First-principles data

At the r2SCAN with spin–orbit coupling level, YBiO4 [I41/a] (remark: The undoped crystal's own electrons and holes change the coefficient by 10 μV/K or more up to 10¹⁸ per cm³ at 900 K, and the second set's often at heavier doping and lower temperature too. Those values hang on the gap, and on giving electrons and holes the same relaxation time. r2SCAN usually makes a gap too narrow. HSE06 gives these bands a gap of 2.52 eV) shows an intrinsic a-axis conductivity normalised by the relaxation time τ at 900 K of 0.0023 ×10¹⁸ per Ω m s and an intrinsic c-axis conductivity normalised by the relaxation time τ at 900 K of 0.0020 ×10¹⁸ per Ω m s.
According to r²SCAN, Ga2Ir2Cd [P4/mbm, No. 127] has an electronic DOS in a window of about ±0.2 eV centered on the Fermi energy of 0.248 states/eV per atom.
According to r²SCAN, Ta2ZnO6 [Imm2, No. 44] has a C11 of 408 GPa, a C12 of 48.8 GPa, a C13 of 178 GPa, a C22 of 418 GPa, a C23 of 84.1 GPa and a C33 of 298 GPa.
According to r2SCAN+rVV10, Ag2In2TeSe3 [C2] has a max. phonon frequency of 223 1/cm, a highest longitudinal-optic mode frequency at the Brillouin zone centre of 223 1/cm, a phonon band center of 117 1/cm, a θ_D (from mean phonon frequency) of 225 K, a widest phononic band gap of 15 1/cm and a ZPVE of 21.8 meV atom⁻¹.